formula & space group & functional & result \\
\hline
Mg2CdPCl3 & P4/mmm & PET-OMAD-S (machine-learned potential) & volume of the unit cell 146.6 Å³; number of formula units Z 1; volume per atom 20.94 Å³ \\
MgCuGaAl$_3$O$_8$ & R3m & PBEsol & volume of the unit cell (hexagonal axes) 407.8 Å³; number of atoms in the cell 42 \\
Lu$_2$IrCrO$_8$ & Cmmm & r2SCAN & volume of the unit cell 289.5 Å³; number of formula units Z 2 \\
Cu3SiSe4 & I-42m & r2SCAN+rVV10 & volume of the unit cell (16 atoms) 323.8 Å³ \\
HfTaAl$_4$ & P6$_3$mc & r2SCAN & volume of the unit cell (Z = 2) 195.1 Å³ \\
PdPtCd$_4$Zn$_2$ & Pmm2 & PBE & volume of the unit cell (8 atoms) 143.5 Å³; volume per atom 17.93 Å³ \\
B2PAs & I-42d & PBEsol & volume of the unit cell (16 atoms) 200.7 Å³ \\
AgCu$_4$Sn & F-43m & optB86b-vdW & volume of the unit cell (Z = 4) 344.9 Å³ \\